Mg3Sc3Pt2 in P-62m by r2SCAN+rVV10 => cell volume 162.6 Å³, number of formula units Z 1, volume per atom 20.32 Å³
alpha-AuTi3 in Pm-3m by PET-OMAD-S (machine-learned potential) => cell volume 64.82 Å³, number of formula units Z 1
scheelite RbO4I by DFT (PBE) => cell volume (Z = 4) 494.0 Å³
Y2ScFe9 in R-3m by SevenNet-0 (machine-learned potential) => cell volume (hexagonal axes) 531.6 Å³, number of atoms in the cell 36
Cs2MnCl6 in Fm-3m by r2SCAN+U+rVV10 => cell volume 1031 Å³, number of atoms in the cell 36
hexagonal ErGaO3 by r2SCAN meta-GGA => cell volume (Z = 6) 359.7 Å³
YSc3Ag2 in Pmc21 by r2SCAN meta-GGA => cell volume 277.8 Å³, number of atoms in the cell 12, volume per atom 23.15 Å³
Ti5AgAl4 in P4/mmm by PET-MAD-S 1.6 (machine-learned potential) => cell volume (Z = 1) 162.1 Å³
Ti2Ru7 in Fmmm by r2SCAN meta-GGA => cell volume 523.9 Å³, number of formula units Z 4, volume per atom 14.55 Å³
Ir2Pt in Immm by PET-OMAD-S (machine-learned potential) => cell volume 85.96 Å³, number of formula units Z 2
RbCaPuCl6 in P-31c by r2SCAN+U => cell volume 626.4 Å³, number of formula units Z 2, volume per atom 34.80 Å³
ordered W0.5Mo0.5S2 in Pmmn by CHGNet 0.3.0+D3(BJ) (machine-learned potential) => cell volume (12 atoms) 211.3 Å³
LiNbO3-type magnesium metasilicate by MACE-MPA-0 (machine-learned potential) => cell volume (hexagonal axes) 259.5 Å³, number of atoms in the cell 30
BaAu2Ga2 in I4/mmm by DFT (PBEsol) => cell volume (Z = 2) 224.3 Å³
Fe7Pt in Im-3m by r2SCAN meta-GGA => cell volume (16 atoms) 197.9 Å³
Fe3CoAs4 in Pm by r2SCAN meta-GGA => cell volume (Z = 1) 111.0 Å³, volume per atom 13.88 Å³
MnFe2Se4 in I222 by r2SCAN meta-GGA => cell volume 700.0 Å³, number of formula units Z 4
Ag5Si in P-62m by DFT (PBEsol) => cell volume (6 atoms) 97.28 Å³
Zr3CN in R-3 by PET-OMat-S (machine-learned potential) => cell volume (hexagonal axes) 449.3 Å³, number of atoms in the cell 30, volume per atom 14.98 Å³
RaLa24As23 in P4/nnc by r2SCAN+rVV10 => cell volume (96 atoms) 2565 Å³, volume per atom 26.72 Å³
In3PSb2 in Imm2 by DFT-LDA => cell volume 366.4 Å³, number of atoms in the cell 12, volume per atom 30.53 Å³
SrYF5 in C2/m by DFT (PBEsol) => cell volume 273.2 Å³, number of formula units Z 2
CaRh3SiGe in P-6m2 by DFT (PBEsol) => cell volume (6 atoms) 97.94 Å³
L21 TiCo2Al by r2SCAN meta-GGA => cell volume (Z = 4) 195.0 Å³
Sr3Ca3PbS8 in R-3m by rev-vdW-DF2 => cell volume (hexagonal axes) 1203 Å³, number of formula units Z 3, volume per atom 26.73 Å³
Ti2CrRu in Fm-3m by DFT-LDA (remark: doubtful) => cell volume 213.7 Å³, number of atoms in the cell 16
InGaAlSb3 in P3m1 by DFT (PBE) => cell volume (Z = 1) 193.3 Å³
HfSe2 (hafnium(IV) selenide) in P42/nmc by DFT (PBEsol) => cell volume 137.5 Å³, number of formula units Z 2
NiSi5P4 in I-4 by r2SCAN+rVV10 => cell volume 354.8 Å³, number of atoms in the cell 20
Nb5Co in P2/m by r2SCAN meta-GGA => cell volume 99.85 Å³, number of atoms in the cell 6
hexagonal delafossite copper scandium oxide by r2SCAN meta-GGA => cell volume 101.7 Å³, number of formula units Z 2
DyAgAu4 in I-4m2 by DFT (PBEsol) => cell volume 229.7 Å³, number of formula units Z 2